Computed values

Formula & Symmetry & System & Functional & Remark & Electron work function [eV] \\
\hline
monoclinic Zn$_2$IrMg$_2$ & #15 & (001) surface, 6.6 Å thick & r²SCAN+SOC & - & 3.59 \\
cubic InCo$_6$Sc$_{12}$ & #204 & (310) surface & r2SCAN meta-GGA & - & 3.52 \\
Y5Ge3 & P63/mcm & (0001) surface & r2SCAN meta-GGA & - & 2.34 \\
Ca2SnGe2 & P4/mbm & (110) surface, ending in Ge over Ca2Ge2 & r2SCAN meta-GGA & - & 4.20 \\
SrMgAgZn & R3m & (11-20) surface, 9.3 Å film & WC & - & 2.74 \\
CuAu-type InMg & - & (100) surface & r2SCAN meta-GGA & - & 3.92 \\
SrLa4Pb2GeBi & C2/m & (31-1) surface & r2SCAN meta-GGA & - & 3.21 \\
tetragonal Ir$_4$MgCa$_2$Ge$_3$ & #115 & (001) surface, Ge termination above 2 Ir & r2SCAN meta-GGA & - & 5.07 \\
B20 AlPt & - & (210) surface & DFT-LDA & - & 4.72 \\
orthorhombic Al$_2$Zn$_9$Ca$_3$ & #71 & (011) surface, Zn termination above Zn and CaZnAl & r2SCAN meta-GGA & - & 3.90 \\
orthorhombic CoHfGe & #62 & (210) surface & r2SCAN meta-GGA & - & 4.36 \\
tetragonal NiGe & #129 & (001) surface, 9.6 Å thick & r²SCAN+rVV10 & doubtful: the k-mesh, or the interpolation on it, may be too coarse & 4.77 \\
Ti3Nb3Ge2Si & P-62m & (10-10) surface, 5.9 Å film & r2SCAN meta-GGA & - & 3.93 \\
tetragonal Rh$_2$YB$_2$C & #139 & (100) surface, 5.6 Å thick & SCAN+rVV10 & - & 4.34 \\
WVNbTa & - & slab model of the (110) surface, ~11 Å thick & DFT (PBEsol) & - & 4.76 \\
SnAs & I4mm & (100) surface, 9.9 Å film & LDA+SOC & - & 4.95 \\
tetragonal Fe$_2$USi$_2$ & #139 & (101) surface, Fe termination above Si & r2SCAN meta-GGA & - & 4.50 \\
tetragonal AgTiZr & #129 & (001) surface, 9.3 Å thick & r²SCAN+D3(BJ)-ATM & - & 4.19 \\
Au2ZrAl & Fm-3m & (110) surface, ending in Au2ZrAl over Au2ZrAl & r2SCAN meta-GGA & - & 4.56 \\
GaAgPd$_2$ & - & slab model of the (110) surface, around 8 angstroms thick, outermost silver swapped out for cadmium & DFT (PBEsol) & - & 4.53 \\
tetragonal Ni$_4$Cr & #87 & (110) surface, 3.9 Å thick & HLE17 & - & 5.10 \\
monoclinic AlAuMgCa & #12 & (001) surface, 7.6 Å thick & optPBE-vdW & - & 3.39 \\
Ca3CuON2 & P4/mmm & (110) surface & r²SCAN+rVV10 & - & 3.41 \\
orthorhombic Ga$_2$IrLa$_5$ & #55 & (010) surface, 18.1 Å thick & r²SCAN+SOC & - & 2.70 \\
trigonal Sc$_6$Ge$_5$Se$_{18}$ & #164 & (0001) surface & r²SCAN+rVV10 & - & 6.40 \\
cubic ordered Ba$_{0.5}$Sr$_{0.5}$Mg & #225 & (111) surface, Mg termination above Ba & r2SCAN meta-GGA & - & 2.89 \\
MgAgCu2 & I-4m2 & (100) surface, 5.8 Å film & DFT-LDA & doubtful & 4.46 \\
monoclinic PtNiSi$_2$ & #11 & (210) surface, nonmagnetic calculation & r2SCAN meta-GGA & - & 5.17 \\
hexagonal PdSrP & #194 & (11$\bar{2}$0) surface, 6.1 Å thick & HSE06 hybrid DFT & - & 3.07 \\
FeAsSe & P21/c & (010) surface, 14.5 Å film & DFT (PBEsol) & - & 4.67 \\
trigonal Be$_4$Ni$_5$Si$_2$ & #164 & (11$\bar{2}$0) surface, nonmagnetic calculation & r2SCAN meta-GGA & - & 5.09 \\
tetragonal Nb$_5$Te$_2$ & #139 & (001) surface & r²SCAN+rVV10 & - & 4.00 \\